PaCe2O6 (space group Immm)
functional: r2SCAN meta-GGA
E_above_hull: 0.0 meV/atom
crystal binding energy relative to isolated atoms: 7.40 eV per atom
Fermi-level density of states: 0.52 per eV per atom
band-structure Sommerfeld coefficient γ_band: 11.07 mJ/(mol K²)
mass per unit volume: 8.23 g/cc
ΔHf (incl. SOC): -3.925 eV per atom

Cu6SrSi2 (space group P4/mmm)
functional: r2SCAN meta-GGA
E_above_hull: 42 meV/atom
crystal binding energy relative to isolated atoms: 4.01 eV per atom
Fermi-level density of states: 0.29 per eV per atom
band-structure Sommerfeld coefficient γ_band: 6.12 mJ/(mol K²)
mass per unit volume: 6.58 g/cc

In2Pt3Ge (space group Cmcm)
functional: r2SCAN meta-GGA
E_above_hull: 0.0 meV/atom
crystal binding energy relative to isolated atoms: 4.90 eV per atom
Fermi-level density of states: 0.32 per eV per atom
band-structure Sommerfeld coefficient γ_band: 4.50 mJ/(mol K²)
mass per unit volume: 12.98 g/cc
ΔHf (incl. SOC): -0.577 eV per atom

InRh5Mg2Si2 (space group P4/mbm)
functional: r2SCAN meta-GGA
E_above_hull: 6 meV/atom
crystal binding energy relative to isolated atoms: 4.98 eV per atom
Fermi-level density of states: 0.29 per eV per atom
band-structure Sommerfeld coefficient γ_band: 6.9 mJ/(mol K²)
mass per unit volume: 7.98 g/cc

Pt3Ca2Sb (space group R-3m)
functional: r2SCAN meta-GGA
E_above_hull: 81 meV/atom
crystal binding energy relative to isolated atoms: 4.93 eV per atom
Fermi-level density of states: 0.35 per eV per atom
band-structure Sommerfeld coefficient γ_band: 4.98 mJ/(mol K²)
mass per unit volume: 10.95 g/cc
ΔHf (incl. SOC): -0.943 eV per atom

Ga12PtLa4 (space group Im-3m)
functional: r2SCAN meta-GGA
E_above_hull: 101 meV/atom
crystal binding energy relative to isolated atoms: 3.92 eV per atom
Fermi-level density of states: 0.25 per eV per atom
band-structure Sommerfeld coefficient γ_band: 9.9 mJ/(mol K²)
mass per unit volume: 7.52 g/cc
ΔHf (incl. SOC): -0.655 eV per atom

CrY2SrN4 (space group Cmcm)
functional: r2SCAN meta-GGA
E_above_hull: 102 meV/atom
crystal binding energy relative to isolated atoms: 5.48 eV per atom
Fermi-level density of states: 0.19 per eV per atom
band-structure Sommerfeld coefficient γ_band: 3.60 mJ/(mol K²)
mass per unit volume: 5.25 g/cc

TlInH (space group P1)
functional: r2SCAN+rVV10
E_above_hull: 65 meV/atom
crystal binding energy relative to isolated atoms: 2.39 eV per atom
Fermi-level density of states: 0.23 per eV per atom
band-structure Sommerfeld coefficient γ_band: 1.62 mJ/(mol K²)
mass per unit volume: 7.49 g/cc
ΔHf (incl. SOC): 0.064 eV per atom

NpCd11 (space group Pm-3m)
functional: r2SCAN meta-GGA
E_above_hull: 0.0 meV/atom
crystal binding energy relative to isolated atoms: 1.45 eV per atom
Fermi-level density of states: 0.28 per eV per atom
band-structure Sommerfeld coefficient γ_band: 7.9 mJ/(mol K²)
mass per unit volume: 9.05 g/cc

ZnCa2Si3 (space group Imm2)
functional: r2SCAN meta-GGA
E_above_hull: 39 meV/atom
crystal binding energy relative to isolated atoms: 3.73 eV per atom
Fermi-level density of states: 0.34 per eV per atom
band-structure Sommerfeld coefficient γ_band: 4.80 mJ/(mol K²)
mass per unit volume: 3.11 g/cc

YLaSe2 (space group R3m)
functional: r2SCAN+rVV10
E_above_hull: 34 meV/atom
crystal binding energy relative to isolated atoms: 5.62 eV per atom
Fermi-level density of states: 0.26 per eV per atom
band-structure Sommerfeld coefficient γ_band: 2.44 mJ/(mol K²)
mass per unit volume: 6.12 g/cc

GaCu2La (space group R-3m)
functional: r2SCAN meta-GGA
E_above_hull: 46 meV/atom
crystal binding energy relative to isolated atoms: 3.99 eV per atom
Fermi-level density of states: 0.67 per eV per atom
band-structure Sommerfeld coefficient γ_band: 6.28 mJ/(mol K²)
mass per unit volume: 7.15 g/cc

YNiC2 (space group Amm2)
functional: r2SCAN meta-GGA
E_above_hull: 0.0 meV/atom
crystal binding energy relative to isolated atoms: 6.44 eV per atom
Fermi-level density of states: 0.27 per eV per atom
band-structure Sommerfeld coefficient γ_band: 2.52 mJ/(mol K²)
mass per unit volume: 5.88 g/cc

Au2RhMg3 (space group P4/mmm)
functional: r2SCAN meta-GGA
E_above_hull: 15 meV/atom
crystal binding energy relative to isolated atoms: 3.48 eV per atom
Fermi-level density of states: 0.28 per eV per atom
band-structure Sommerfeld coefficient γ_band: 4.02 mJ/(mol K²)
mass per unit volume: 9.55 g/cc
ΔHf (incl. SOC): -0.586 eV per atom

GaY6Si2 (space group Immm)
functional: r2SCAN meta-GGA
E_above_hull: 31 meV/atom
crystal binding energy relative to isolated atoms: 4.71 eV per atom
Fermi-level density of states: 0.64 per eV per atom
band-structure Sommerfeld coefficient γ_band: 13.59 mJ/(mol K²)
mass per unit volume: 4.72 g/cc

Al11Nb4Ti9 (space group Cmmm)
functional: r2SCAN meta-GGA
E_above_hull: 59 meV/atom
crystal binding energy relative to isolated atoms: 4.84 eV per atom
Fermi-level density of states: 0.52 per eV per atom
band-structure Sommerfeld coefficient γ_band: 29.5 mJ/(mol K²)
mass per unit volume: 4.62 g/cc

Nb3TeS (space group P21/m)
functional: r2SCAN meta-GGA
E_above_hull: 90 meV/atom
crystal binding energy relative to isolated atoms: 5.50 eV per atom
Fermi-level density of states: 0.57 per eV per atom
band-structure Sommerfeld coefficient γ_band: 6.75 mJ/(mol K²)
mass per unit volume: 7.19 g/cc
ΔHf (incl. SOC): -0.591 eV per atom

AgPdScY (space group F-43m)
functional: r2SCAN meta-GGA
E_above_hull: 57 meV/atom
crystal binding energy relative to isolated atoms: 4.34 eV per atom
Fermi-level density of states: 0.71 per eV per atom
band-structure Sommerfeld coefficient γ_band: 6.68 mJ/(mol K²)
mass per unit volume: 6.96 g/cc

Ga2ZnAg (space group C2/c)
functional: r2SCAN meta-GGA
E_above_hull: 85 meV/atom
crystal binding energy relative to isolated atoms: 2.45 eV per atom
Fermi-level density of states: 0.26 per eV per atom
band-structure Sommerfeld coefficient γ_band: 2.44 mJ/(mol K²)
mass per unit volume: 7.69 g/cc

Ca8LaPt6 (space group R-3)
functional: r2SCAN meta-GGA
E_above_hull: 35 meV/atom
crystal binding energy relative to isolated atoms: 4.55 eV per atom
Fermi-level density of states: 0.35 per eV per atom
band-structure Sommerfeld coefficient γ_band: 12.3 mJ/(mol K²)
mass per unit volume: 7.07 g/cc
ΔHf (incl. SOC): -0.865 eV per atom

Hf4AsP3 (space group R-3m)
functional: r2SCAN meta-GGA
E_above_hull: 95 meV/atom
crystal binding energy relative to isolated atoms: 6.11 eV per atom
Fermi-level density of states: 0.39 per eV per atom
band-structure Sommerfeld coefficient γ_band: 7.36 mJ/(mol K²)
mass per unit volume: 10.01 g/cc
ΔHf (incl. SOC): -1.295 eV per atom

NiFe (space group P-6m2)
functional: r2SCAN meta-GGA
E_above_hull: 122 meV/atom
crystal binding energy relative to isolated atoms: 4.64 eV per atom
Fermi-level density of states: 0.65 per eV per atom
band-structure Sommerfeld coefficient γ_band: 3.04 mJ/(mol K²)
mass per unit volume: 8.55 g/cc
experimental value: NiFe (tetrataenite, P4/mmm): density 8.28 g/cm³

Ag2CuY (space group Cmcm)
functional: r2SCAN meta-GGA
E_above_hull: 31 meV/atom
crystal binding energy relative to isolated atoms: 3.67 eV per atom
Fermi-level density of states: 0.48 per eV per atom
band-structure Sommerfeld coefficient γ_band: 4.52 mJ/(mol K²)
mass per unit volume: 8.10 g/cc

AuSbSe (space group Pm)
functional: r2SCAN meta-GGA
E_above_hull: 86 meV/atom
crystal binding energy relative to isolated atoms: 2.93 eV per atom
Fermi-level density of states: 0.31 per eV per atom
band-structure Sommerfeld coefficient γ_band: 2.19 mJ/(mol K²)
mass per unit volume: 9.18 g/cc
ΔHf (incl. SOC): -0.096 eV per atom

UIn3Sc3Te8 (space group R-3m)
functional: r2SCAN+rVV10
E_above_hull: 54 meV/atom
crystal binding energy relative to isolated atoms: 4.08 eV per atom
Fermi-level density of states: 0.24 per eV per atom
band-structure Sommerfeld coefficient γ_band: 8.5 mJ/(mol K²)
mass per unit volume: 6.03 g/cc
ΔHf (incl. SOC): -0.964 eV per atom

Ca3Mn4Ge4 (space group I-43m)
functional: r2SCAN meta-GGA
E_above_hull: 118 meV/atom
crystal binding energy relative to isolated atoms: 3.61 eV per atom
Fermi-level density of states: 0.13 per eV per atom
band-structure Sommerfeld coefficient γ_band: 3.3 mJ/(mol K²)
mass per unit volume: 4.55 g/cc

ZrHf4 (space group R-3m)
functional: r2SCAN meta-GGA
E_above_hull: 94 meV/atom
crystal binding energy relative to isolated atoms: 6.14 eV per atom
Fermi-level density of states: 1.41 per eV per atom
band-structure Sommerfeld coefficient γ_band: 16.60 mJ/(mol K²)
mass per unit volume: 11.83 g/cc
ΔHf (incl. SOC): 0.083 eV per atom

CoCr3B3 (space group Cmcm)
functional: r2SCAN meta-GGA
E_above_hull: 53 meV/atom
crystal binding energy relative to isolated atoms: 5.13 eV per atom
Fermi-level density of states: 0.50 per eV per atom
band-structure Sommerfeld coefficient γ_band: 8.26 mJ/(mol K²)
mass per unit volume: 6.76 g/cc

Pd4VTa (space group Pmmm)
functional: r2SCAN meta-GGA
E_above_hull: 29 meV/atom
crystal binding energy relative to isolated atoms: 5.22 eV per atom
Fermi-level density of states: 0.60 per eV per atom
band-structure Sommerfeld coefficient γ_band: 8.40 mJ/(mol K²)
mass per unit volume: 12.11 g/cc
ΔHf (incl. SOC): -0.377 eV per atom

Al4PtLa (space group Cmcm)
functional: r2SCAN meta-GGA
E_above_hull: 33 meV/atom
crystal binding energy relative to isolated atoms: 4.79 eV per atom
Fermi-level density of states: 0.33 per eV per atom
band-structure Sommerfeld coefficient γ_band: 4.62 mJ/(mol K²)
mass per unit volume: 6.25 g/cc
ΔHf (incl. SOC): -0.789 eV per atom

EuNaP2S6 (space group P-1)
functional: r2SCAN meta-GGA
E_above_hull: 17 meV/atom
crystal binding energy relative to isolated atoms: 3.75 eV per atom
Fermi-level density of states: 0.55 per eV per atom
band-structure Sommerfeld coefficient γ_band: 13.0 mJ/(mol K²)
mass per unit volume: 3.01 g/cc

Ca6Pd5Ag (space group Cmmm)
functional: r2SCAN meta-GGA
E_above_hull: 20 meV/atom
crystal binding energy relative to isolated atoms: 3.59 eV per atom
Fermi-level density of states: 0.29 per eV per atom
band-structure Sommerfeld coefficient γ_band: 8.2 mJ/(mol K²)
mass per unit volume: 5.53 g/cc